Simulation summary

We ran DFT (r2SCAN) on La5Ge2C2 (space group Pbam, no. 55) and found that its net moment is 0.00 μB per formula unit.